Computed values

- monoclinic Ti3Ni3PdAs4 (Pm): DFT-r2SCAN energy above hull 22 meV/atom, cohesive energy 4.70 eV/atom, states at Fermi level 0.21 per eV per atom, unenhanced Sommerfeld coefficient 5.6 mJ/(mol K²), density 7.30 g/cm³
- YRh2B2C (I4/mmm): DFT-r2SCAN vibrational entropy (50 K) 10.2 J/(mol K), vibrational entropy (100 K) 37.2 J/(mol K), vibrational entropy (200 K) 90.6 J/(mol K), vibrational entropy (298 K) 133.2 J/(mol K), vibrational entropy (600 K) 222.6 J/(mol K), vibrational entropy (1000 K) 294.6 J/(mol K)
- monoclinic Nb2RhS6 (C2/m): r2SCAN+rVV10 energy above hull 57 meV/atom, cohesive energy 5.16 eV/atom, states at Fermi level 0.22 per eV per atom, unenhanced Sommerfeld coefficient 4.59 mJ/(mol K²), density 4.63 g/cm³
- Co3Ru3Ge2Si (P-62m): PBEsol+DMFT electronic heat capacity coefficient γ 97.38 mJ/(mol K²)
- orthorhombic CrRh2Ir (Ama2): DFT-r2SCAN energy above hull 25 meV/atom, cohesive energy 5.53 eV/atom, states at Fermi level 0.92 per eV per atom, unenhanced Sommerfeld coefficient 8.72 mJ/(mol K²), density 13.77 g/cm³, formation energy with spin-orbit coupling -0.164 eV/atom
- BaLaPd4In2 (P-6m2): DFT-r2SCAN energy above hull 14 meV/atom, cohesive energy 4.16 eV/atom, states at Fermi level 0.44 per eV per atom, unenhanced Sommerfeld coefficient 8.40 mJ/(mol K²), density 8.07 g/cm³
- cubic Ba2SrSeO6 (Fm-3m): PET-OMAD-S (machine-learned potential) lowest optical phonon at the zone centre (negative if imaginary) 54.54 cm⁻¹, mean linear thermal expansion coefficient at 300 K 11.46 10⁻⁶/K, mean Grüneisen parameter at 300 K 1.676, heat capacity at constant pressure at 300 K 205.5 J/(mol K), entropy at 298.15 K 249.8 J/(mol K)
- hexagonal KHgAs (P6_3/mmc): r2SCAN+rVV10 energy above hull 0.0 meV/atom, cohesive energy 2.02 eV/atom, states at Fermi level 0.03 per eV per atom, unenhanced Sommerfeld coefficient 0.24 mJ/(mol K²), density 6.01 g/cm³, formation energy with spin-orbit coupling -0.474 eV/atom
- tetragonal SrRh2Zn2(1 0 0) surface (I4/mmm), 8.5 Å film: PBEsol+DMFT electronic heat capacity coefficient γ 3.940 mJ/(mol K²)
- orthorhombic Sc5Co6Al (Cmmm): DFT-r2SCAN energy above hull 27 meV/atom, cohesive energy 4.65 eV/atom, states at Fermi level 0.25 per eV per atom, unenhanced Sommerfeld coefficient 7.1 mJ/(mol K²), density 5.69 g/cm³
- rhombohedral SrMgAu4Sn2 (R-3m): DFT-r2SCAN energy above hull 66 meV/atom, cohesive energy 3.44 eV/atom, states at Fermi level 0.31 per eV per atom, unenhanced Sommerfeld coefficient 5.92 mJ/(mol K²), density 10.52 g/cm³, formation energy with spin-orbit coupling -0.476 eV/atom
- orthorhombic WMoRuPt (Pmmm): DFT-r2SCAN lowest optical phonon at the zone centre (negative if imaginary) 110.6 cm⁻¹, mean linear thermal expansion coefficient at 300 K 6.780 10⁻⁶/K, mean Grüneisen parameter at 300 K 2.395, heat capacity at constant pressure at 300 K 97.80 J/(mol K), entropy at 298.15 K 136.00 J/(mol K)